compound & symmetry & method & remark & result \\
\hline
MgZnS2 & Cm & r2SCAN & signs depend on the cell's orientation & piezoelectric matrix element d$_{11}$ (strain-charge form) 3.2 pC/N; piezoelectric matrix element d$_{12}$ (strain-charge form) -0.9 pC/N; piezoelectric matrix element d$_{13}$ (strain-charge form) -2.3 pC/N; piezoelectric matrix element d$_{15}$ (strain-charge form) 2.2 pC/N; piezoelectric matrix element d$_{24}$ (strain-charge form) -6.7 pC/N; piezoelectric matrix element d$_{26}$ (strain-charge form) -2.1 pC/N \\
Ga$_{2}$ZnTeSe$_{3}$ & No. 1 & r²SCAN+rVV10 and r²SCAN & signs depend on the cell's orientation & piezoelectric matrix element d$_{11}$ (strain-charge form) 0.9 pC/N; piezoelectric matrix element d$_{12}$ (strain-charge form) -0.2 pC/N; piezoelectric matrix element d$_{13}$ (strain-charge form) -0.4 pC/N; piezoelectric matrix element d$_{14}$ (strain-charge form) -1.6 pC/N; piezoelectric matrix element d$_{15}$ (strain-charge form) -1.5 pC/N; piezoelectric matrix element d$_{16}$ (strain-charge form) 0.4 pC/N \\